Calculated properties

formula, space group, system, method, result
orthorhombic SiP2, Pbam, "Se on P's site, site 4h at 0.04 0.88 0.5, in the growth that favours it most", r2SCAN+rVV10 with HSE06 band edges, "defect formation energy ΔHD,q (q = +1, EF = EV) -0.08 eV; defect formation energy ΔHD,q (q = 0, EF = EV) 1.75 eV"
LiAlSi4O10, "P2/c, No. 13", -, r2SCAN + spin-orbit coupling, r2SCAN+SOC band gap 6.06 eV